r²SCAN predicts that Rb7PaTa6O21 in R3 has a conventional cell volume (hexagonal axes) of 1444 Å³ and a number of formula units Z of 3.

r²SCAN predicts that intermetallic Ir₂MnSn in Fm-3m, No. 225 has a unit cell volume of 248.8 Å³ and a number of atoms in the cell of 16.

B3LYP gives the copper mercury aluminum sulfide CuHg₂AlS₄ in I-4, No. 82 a unit-cell volume (16 atoms) of 369.1 Å³.

HSE06+D3 predicts that C₅BCl₂MnO₅ in Fdd2, No. 43 has a conventional cell volume (Z = 8) of 1973 Å³ and a volume per atom of 17.61 Å³.

r²SCAN gives Ta3W2 in R-3m a cell volume (hexagonal axes, Z = 3) of 256.0 Å³.

r²SCAN+rVV10 gives BaPdAuSb2 in P21/m a unit cell volume of 250.2 Å³, a number of atoms in the cell of 10 and a volume per atom of 25.02 Å³.

PET-OMat-S (machine-learned potential) gives LaHf2Ga2 in I4/mmm a conventional cell volume (Z = 2) of 234.2 Å³.

PBE+D3(BJ) predicts that the tin magnesium oxide SnMgO₂ in P4mm, No. 99 has a conventional cell volume (Z = 1) of 68.40 Å³.

GGA-PBE gives rutile VO₂ a volume of the conventional unit cell of 59.85 Å³ and a number of formula units Z of 2.

r²SCANh gives Hg8Zn7BeS16 in P1 a cell volume (32 atoms) of 707.8 Å³.

PBE+U predicts that intermetallic GdCo₉In₄ in I4/mcm, No. 140 has a conventional cell volume of 863.5 Å³ and a number of atoms in the cell of 56.

PBE+U predicts that spinel Cr₂NiO₄ in Fd-3m, No. 227 has a conventional cell volume (56 atoms) of 600.9 Å³.